DFT results

BaMgIn3 (space group #119) by DFT (r2SCAN) -> unit cell volume 295.1 Å³, number of formula units Z 2
WMo5 (space group #12) by DFT-PBEsol -> unit cell volume 184.7 Å³, number of formula units Z 2, volume per atom 15.39 Å³
ScHfRhZn (space group #99) by r2SCAN+SOC -> unit cell volume 70.24 Å³, number of formula units Z 1
ZrTiZn (space group #107) by DFT (r2SCAN) -> unit cell volume 109.5 Å³, number of formula units Z 2
AcBe2SeBr5 (space group #113) by r2SCAN+rVV10 -> unit cell volume (Z = 2) 488.2 Å³, volume per atom 27.12 Å³
Sb(BO3)(TeO3) (space group #4) by r2SCAN+rVV10 -> unit cell volume 233.5 Å³, number of atoms in the cell 18
Rh (elemental rhodium) (space group #225) by DFT-PBE -> unit cell volume (4 atoms) 56.18 Å³
beta-quartz germanium(IV) oxide (space group #180) by SevenNet-0 (machine-learned potential) -> unit cell volume 150.9 Å³, number of formula units Z 3, volume per atom 16.76 Å³
A15 Nb3Ir by rVV10 -> unit cell volume (Z = 2) 141.0 Å³
Sc2CO (space group #187) by DFT (LDA) -> unit cell volume (4 atoms) 53.26 Å³, volume per atom 13.32 Å³
Sr2SiGeS6 (space group #225) by DFT (r2SCAN) -> unit cell volume 845.0 Å³, number of atoms in the cell 40
Ti2MnPt2CuAl2 (space group #115) by DFT-PBEsol -> unit cell volume (Z = 1) 110.2 Å³